Computed values

Formula  Symmetry  Case  Theory  Remark  Mean electron effective mass [electron masses]  lab value
FeO$_{5}$PaRb  C2/c, #15  -  r²SCAN+U  -  1.00  -
BiF$_{6}$LiZn  P3, #143  -  HSE06  -  0.69  -
MnSnBr4  C2/m  -  r²SCAN+U+rVV10  -  0.63  -
As$_{2}$Be$_{2}$CsRb  Cm, #8  -  r²SCAN+rVV10  -  0.79  -
CdMgPo$_{2}$  R3m, #160  -  r²SCAN+rVV10  -  0.06  -
CdGa2Te2Se2  C2  -  r²SCAN+rVV10  -  0.20  -
PtS$_{2}$  P6$_{3}$mc, #186  -  HSE12s  -  0.33  -
Al$_{2}$GeSe  I$\bar{4}$2d, #122  ε$_{biax}$ = -1.6% in the (001) plane  r²SCAN  -  0.33  -
AgAlP2SeS5  P1  -  TASK  doubtful  0.73  -
MgAgAlSe3  Cm  -  HSE06  -  0.19  -
Mg$_{2}$P$_{3}$SbSn$_{2}$  C2, #5  -  SG4  -  0.12  -
NH$_{4}$NbO(C$_{2}$O$_{4}$)$_{2}$·4H$_{2}$O  P2$_{1}$/m, #11  -  r²SCAN+rVV10  -  14.00  -
InSe  I4/mmm, #139  -  HSE06 with spin–orbit coupling  -  0.22  InSe (phase not stated): electron mass = 0.143 m_e
AlInN$_{4}$Sc$_{2}$  P4mm, #99  -  r²SCAN  -  0.31  -
CaPb2Te3  Immm  +1% uniaxial strain along [010], other dimensions held  PBEsol  -  0.15  -
Cu$_{4}$La$_{4}$O$_{4}$S$_{3}$Se  P4mm, #99  -  r²SCAN  -  0.63  -